According to r2SCAN+rVV10, Tl2CdSiSe4 (space group #121) has an energy above hull of 0.0 meV/atom, a cohesive energy of 3.31 eV/atom, a density of 6.74 g/cm³ and a formation energy with spin-orbit coupling of -0.564 eV/atom.
At the r2SCAN+rVV10 level, C12H24Al2F12N24Zn3 (space group #148) shows an electron mass (in the ab plane) of 21 m_e and an electron mass (along c) of 18 m_e.
According to r²SCAN, Sr2SbO2Se2 (space group #12) has a unscreened plasma energy of free electrons of 2.04 eV, a least unscreened plasma energy over polarisations of 0.54 eV, a lowest plasmon of 1.13 eV, an interband onset of 1.91 eV, a width of clear window above plasmon of 0.78 eV and a sunlight absorbed by an opaque piece of 76 %.
At the r2SCAN shifted to the HSE06 gap level, Na4MoO5 (space group I4) shows a refractive index at long wavelengths of 1.89, an electronic permittivity of 3.57, a refractive index at 589 nm of 1.94, a birefringence at long wavelengths of 0.169, a birefringence at 589 nm of 0.198 and a Abbe number of 22.
According to r²SCAN, platinum tin antimonide (Pt9Sn2Sb) (space group #123) has a colour CIELAB (L*) of 83, a colour CIELAB (a*) of -3, a colour CIELAB (b*) of 3 and a colour CIELAB (C*) of 4.
According to r²SCAN, V6CoPt (space group Pm-3) has a shear modulus of 114 GPa, a Young's modulus of 293 GPa, a Poisson ratio of 0.28, a density of 8.89 g/cm³, a hydrostatic bulk modulus of 223 GPa and a universal anisotropy index of 0.27.
According to r2SCAN+rVV10 shifted to the HSE06 gap, CsGeP (space group #186) has a refractive index at long wavelengths of 3.01, an electronic permittivity of 9.09, a refractive index at 589 nm of 3.53, a birefringence at long wavelengths of 0.209, a birefringence at 589 nm of 0.533 and an onset of direct absorption at 1 per μm of 1.16 eV.
According to r2SCAN+rVV10, cesium rubidium indium bromide (CsRb3In2Br6) (space group #12) has a volume of 39.7 Å³ per atom.
At the r²SCAN level, samarium nickel carbide (SmNiC2) (space group #38) shows a formation energy of -0.41 eV per atom.
According to HSE06, thallium tin triiodide (space group #148) has a computed smallest direct gap of 2.597 eV.
According to GGA-PBEsol, B3PAsSb (space group #156) has a formation energy of 0.07 eV per atom.
At the r²SCAN level, the Sr-Rh-Al compound SrRh3Al2 (space group #191) shows a width of hyperbolic range of 0.00 eV and a mean interband ε2 from 800 to 2500 nm of 35.
At the r2SCAN with HSE06 band edges level, N on O's site in Ba3MgTa2O9 (space group P-3m1) (site 3e at 0.5 0 0) shows an emission width at 300 K (electron capture at charge 0) of 0.67 eV.
At the r2SCAN with spin–orbit coupling level, Y3CuSe6 (space group P21/m) shows a valence spin splitting of 0.00 meV, a valence spin splitting coefficient α of 0.00 eV Å, a conduction spin splitting of 0.00 meV and a conduction spin splitting coefficient α of 0.00 eV Å.
At the r²SCAN level, the (011) facet of nickel tin telluride (NiSnTe) (space group #31) (terminated by Sn over Te and, on the other side, terminated by Sn over 2 Ni) shows a mean surface energy of 0.80 J/m² and a mean tensile surface stress averaged over directions of 0.6 N/m.
At the HSE06 level, lithium cerium bromide (Li2CeBr6) (space group #162) shows a computed least direct gap of 2.64 eV, a computed band gap with spin-orbit coupling of 2.39 eV and a computed least direct gap with spin-orbit coupling of 2.42 eV.
At the r²SCAN level, the Ca-Au-Ga compound CaAu4Ga2 (space group #139) shows a mean Bader basin volume (Ca) of 12.9 Å³, a mean Bader basin volume (Au) of 22.4 Å³ and a mean Bader basin volume (Ga) of 14.0 Å³.
At the r²SCAN level, the Ir-Sn compound IrSn2 (space group #225) shows a formation energy of -0.30 eV per atom.
At the SevenNet-l3i5 (machine-learned potential) level, the (10-10) facet of Ru-Pt-Ga compound Ru3PtGa4 (space group #166) (t_film = 6.1 Å) shows a surface energy of 1.81 J/m².
According to HSE06, Be replacing Ga complexed with H at an interstitial site in zinc-blende gallium antimonide (space group #216) has a binding energy (positive if they attract) (Fermi level at the valence band's top) of 0.51 eV, a binding energy (positive if they attract) (Fermi level at mid-gap) of 0.51 eV and a binding energy (positive if they attract) (between neutral defects) of 1.26 eV.
According to r2SCAN+rVV10, YPt2(110) [Fd-3m] with an AuZn(110) [Pm-3m] overlayer has a work of separation of 2.88 J/m², a shortest distance across of 2.46 Å and a contact potential of 0.57 eV.
According to r²SCAN, CaCu4Al6 (space group P-6m2) has an interband ε2 (0.5 eV) of 108, an interband ε2 (0.75 eV) of 75, an interband ε2 (1 eV) of 48, an interband ε2 (1.25 eV) of 34, an interband ε2 (1.5 eV) of 34 and an interband ε2 (2 eV) of 28.
According to vdW-DF-C09, titanium bismuth iron oxide (TiBi2FeO6) (space group #148) has a density of states within about 0.2 eV of the Fermi level of 0.389 states/eV per atom, a spin polarisation near the Fermi level of -94.94 % and a largest spin moment on one atom of 3.561 μB.
At the r²SCAN level, Nb4CN (space group #164) shows a density of 7.918 g/cm³, a mean distance to the nearest neighbour of 2.183 Å, a lattice constant a of 3.134 Å, a lattice constant c of 9.806 Å and a mean distance from the Nb site to its 3 nearest neighbours of 2.183 Å.